First-principles data

formula	space group	functional	average interband ε₂ between 800 and 2500 nm
Sc-Cu-Zn-Al compound Sc₄CuZn₂Al	#166	r2SCAN meta-GGA	15
Hf₃PdPt₂In₂Al	#38	r2SCAN meta-GGA	22
lanthanum palladium boride (LaPd₄B)	#191	r2SCAN meta-GGA	32
Hf-Zr-Ir-In compound Hf₂ZrIr₂In₃	#38	r2SCAN meta-GGA	41
ordered Zr₃In₀.₂₅Al₀.₇₅	#123	r2SCAN meta-GGA	50
iron aluminum germanide (Fe₆AlGe)	#123	r2SCAN meta-GGA	22
HfRhPtGa	I-4m2	r2SCAN meta-GGA	29
LaY₂Au₂Zn₂Si₄	#71	r2SCAN meta-GGA	25
La3AuC	P21/m	r2SCAN meta-GGA	31
Zr-Cu-Ga compound Zr₃Cu₂Ga₄	#12	r2SCAN meta-GGA	29
tantalum nickel arsenide (TaNiAs₂)	#164	r2SCAN meta-GGA	24
Ir₃Ge₂P₂	#14	r2SCAN meta-GGA	23
magnesium nickel rhodium phosphide (MgNi₃Rh₃P₄)	#187	r2SCAN meta-GGA	34
lanthanum yttrium molybdenum carbide (LaYMo₂C₃)	#8	r2SCAN meta-GGA	24
La-Ni compound LaNi₂	#141	r2SCAN meta-GGA	32
titanium tin selenide (TiSnSe₂)	#194	r2SCAN meta-GGA	14
Ta-Ru-Zn compound Ta₄Ru₅Zn	#123	r2SCAN meta-GGA	32
Sc-Zr-Al compound ScZr₂Al₂	#127	r2SCAN meta-GGA	28
Zr₅P₂Se₄	#166	r2SCAN+rVV10	28
Y8Ru3Au2	Cmmm	r2SCAN meta-GGA	30
W-Ru-Pt compound WRu₂Pt	#123	r2SCAN meta-GGA	56
Ba-Rh-Sn compound BaRhSn	#12	r2SCAN meta-GGA	23
calcium cobalt boride (CaCo₃B₂)	#191	r2SCAN meta-GGA	27
La6Ru2PtCl3	C2/m	r2SCAN+rVV10	14
Pd-Au-Bi compound Pd₁₅AuBi₄	#123	r2SCAN meta-GGA	50
Y₆InAs₂Se₃	#12	r2SCAN+rVV10	14
Sc-Ta-Pt compound ScTaPt₂	#38	r2SCAN meta-GGA	36
magnesium ruthenium phosphide (MgRuP)	#62	r2SCAN meta-GGA	18